[MACE-MPA-0 (machine-learned potential)] FeB in Pnma, orthorhombic: cell volume V (8 atoms) = 62.46 Å³
[HSE] AgPdHf4 in Cmmm, orthorhombic: unit-cell volume (12 atoms) = 241.4 Å³
[r²SCAN] Sc3BO6 in Pnma, orthorhombic: unit cell volume = 433.6 Å³, number of atoms in the cell = 40, volume per atom = 10.84 Å³
[r²SCAN+D4] β-As2Te3 in R-3m: unit-cell volume (hexagonal axes, 15 atoms) = 428.0 Å³
[r²SCAN] CaI2 in P-62m, hexagonal: cell volume (9 atoms) = 316.9 Å³
[MACE-MPA-0 (machine-learned potential)] YNbN2 in P-6m2: unit cell volume = 199.5 Å³, number of atoms in the cell = 16
[PET-OMAD-S+D3(BJ) (machine-learned potential)] Li2RbBrCl2 in Immm, orthorhombic: unit-cell volume = 269.8 Å³, number of atoms in the cell = 12
[GGA-PBEsol] In4AuNi2 in R-3m, rhombohedral: unit cell volume (hexagonal axes) = 406.0 Å³, number of formula units Z = 3
[HSE] Ga2AuRh2MnTi2 in P-4m2, tetragonal: conventional cell volume = 113.0 Å³, number of atoms in the cell = 8
[GGA-PBE] L12 Zn3Mn in Pm-3m, cubic (remark: not the ground state): unit cell volume (Z = 1) = 55.84 Å³
[r²SCAN+U] BiCo8O16P3F4 in P1, triclinic: unit cell volume (Z = 1) = 374.4 Å³
[GGA-PBEsol] In3N2As in P3m1, trigonal: volume of the conventional unit cell = 114.4 Å³, number of atoms in the cell = 6, volume per atom = 19.07 Å³
[SevenNet-l3i5 (machine-learned potential)] In3RhIr2Mg3 in P-62m, hexagonal: cell volume = 160.6 Å³, number of atoms in the cell = 9
[HISS] W3B2 in P4/mbm: conventional cell volume (Z = 2) = 112.9 Å³, volume per atom = 11.29 Å³
[GGA-PBEsol] Ce2N2Se in P-3m1, trigonal: volume of the conventional unit cell (5 atoms) = 90.50 Å³
[r²SCAN] rhombohedral double perovskite TaBiBa2O6: volume of the conventional unit cell (hexagonal axes) = 473.3 Å³, number of atoms in the cell = 30
[HSE] TaSiSe2 in P63/mmc: volume of the conventional unit cell (8 atoms) = 167.5 Å³
[r²SCAN+D3(BJ)] InAgTi in P6_3/mmc, hexagonal: volume of the unit cell (6 atoms) = 109.4 Å³
[GGA-PBEsol] AlPd2La in R-3m, rhombohedral: unit cell volume (hexagonal axes, 12 atoms) = 242.6 Å³, volume per atom = 20.22 Å³
[LAK] Sc24GeTe11S24 in Pmmm, orthorhombic: volume of the conventional unit cell = 1555 Å³, number of atoms in the cell = 60
[MS2] SnGe4Si in P3m1, trigonal: unit cell volume (Z = 1) = 145.4 Å³, volume per atom = 24.24 Å³
[HSEsol] Sr2RhZnN in P4/mmm: volume of the unit cell = 107.2 Å³, number of formula units Z = 1, volume per atom = 21.44 Å³
[HSEsol] Mo2HgTe4 in P-3m1, trigonal: unit cell volume = 354.6 Å³, number of formula units Z = 2
[GGA-PBEsol] Zn2CdMg3O6 in P3m1, trigonal: cell volume V = 120.6 Å³, number of formula units Z = 1
[SevenNet-0 (machine-learned potential)] SiC in P3m1, trigonal: conventional cell volume = 105.0 Å³, number of atoms in the cell = 10
[PBE+D3(BJ)] SnPbAs2 in R3m, rhombohedral: volume of the unit cell (hexagonal axes) = 404.7 Å³, number of formula units Z = 3
[GGA-PBE] SmCo4C in P6/mmm: volume of the conventional unit cell = 147.7 Å³, number of formula units Z = 2
[HSE] Rh5Pd3Ta in Imm2, orthorhombic: cell volume (18 atoms) = 256.5 Å³
[r²SCAN+rVV10] SnSiTe3 in P-31m, trigonal: cell volume (10 atoms) = 314.8 Å³
[r²SCAN] Mg2ScLiB8 in P6/mmm, hexagonal: unit cell volume = 114.4 Å³, number of formula units Z = 1
[GGA-PBEsol] Sr3AsClBr2 in P4/mmm, tetragonal: unit-cell volume (Z = 1) = 229.9 Å³, volume per atom = 32.85 Å³
[GGA-PBEsol] CdI2O6 in P1, triclinic: unit cell volume = 416.3 Å³, number of atoms in the cell = 27, volume per atom = 15.42 Å³